First-principles data

formula & symmetry & method & valence-band spin splitting Δv [meV] & VB spin-splitting coefficient α [eV Å] & conduction-band spin splitting Δc [meV] & k-linear conduction-band spin-splitting coefficient [eV Å] \\
\hline
MgP₂ & P2₁/c & r²SCAN+SOC & 0.00 & 0.00 & 0.00 & 0.00 \\
K2Li14Pb3O14 & Immm & r²SCAN+SOC & 0.00 & 0.00 & 0.00 & 0.00 \\